First-principles data

## rubidium bismuth fluoride RbBiF6 in R-3, rhombohedral
DFT-HSE06 results
theoretical least direct gap: 5.43 eV
theoretical band gap with spin-orbit coupling: 5.35 eV
theoretical least direct gap with spin-orbit coupling: 5.47 eV